DFT results

formula	symmetry	system	functional	remark	net magnetization [μB per atom]
Sr2GaSn	Amm2	-	r2SCAN+rVV10	-	0.00
ZrNiAl-type TbPdAl	-	-	r2SCAN	4f moments left out	0.00
Au3PS4	Pmn21	-	PBE	-	0.00
Ba2AuN	R-3m	-	r2SCAN	-	0.00
CoCuAl2	Fm-3m	on the lattice of RhCuAl2	PBEsol	-	0.00
AgRh3	Pm-3m	-	LDA	doubtful	0.00
KBaAu4	P6/mmm	-	r2SCAN	-	0.00
La2Ni5H8	P321	-	PBEsol	-	0.00
ScZrPd	I4mm	-	r2SCAN	-	0.00
Li2Cd3H	P-3m1	-	r2SCAN	-	0.00
Eu2BeGe3	P6/mmm	-	r2SCAN	-	0.00
Na2CoNiGe2	P-4m2	-	r2SCAN	-	0.00